DFT results

r²SCAN+rVV10 gives Y4SiI5 in C2/m a distance to the convex hull of 0.0 meV per atom, an atomization energy per atom of 4.33 eV atom⁻¹, a density of states at the Fermi energy of 0.34 per eV per atom, a band-structure Sommerfeld coefficient γ_band of 8.0 mJ/(mol K²), a density of 5.10 g cm⁻³ and an energy of formation including the spin-orbit interaction of -1.370 eV atom⁻¹.
PBEsol+DMFT gives WNb2Co in R-3m a coefficient of the T-linear term in the electronic heat capacity of 16.180 mJ/(mol K²).
PBEsol+DMFT predicts that HfNi3 in Pm-3m has a coefficient of the T-linear term in the electronic heat capacity of 4.616 mJ/(mol K²).
DFT-r2SCAN gives Rh7Sc in Fm-3m a distance to the convex hull of 0.0 meV per atom, an atomization energy per atom of 5.63 eV atom⁻¹, a density of states at the Fermi energy of 0.85 per eV per atom, a band-structure Sommerfeld coefficient γ_band of 16.00 mJ/(mol K²) and a density of 11.22 g cm⁻³.
r²SCAN+DMFT at 600 K with a fixed double counting gives PdCo in Cmcm a minimum of the magnetic-ion character at the VBM and at the CBM (DMFT, 0 if gapless or if the gap is set by a wide band) of 0.00 % and an electronic heat capacity coefficient by DMFT of 69.8 mJ/(mol K²).
PBEsol+DMFT predicts that Ta2Ni in P4/nmm has a coefficient of the T-linear term in the electronic heat capacity of 6.993 mJ/(mol K²).
DFT-r2SCAN gives La2CSe in R-3m a distance to the convex hull of 57 meV per atom, an atomization energy per atom of 5.73 eV atom⁻¹, a density of states at the Fermi energy of 0.04 per eV per atom, a band-structure Sommerfeld coefficient γ_band of 0.36 mJ/(mol K²) and a density of 6.15 g cm⁻³.
DFT-r2SCAN predicts that Pt2Pd3Mn3 in Cmmm has a distance to the convex hull of 8 meV per atom, an atomization energy per atom of 4.72 eV atom⁻¹, a density of states at the Fermi energy of 0.41 per eV per atom, a band-structure Sommerfeld coefficient γ_band of 7.76 mJ/(mol K²), a density of 12.25 g cm⁻³ and an energy of formation including the spin-orbit interaction of -0.540 eV atom⁻¹.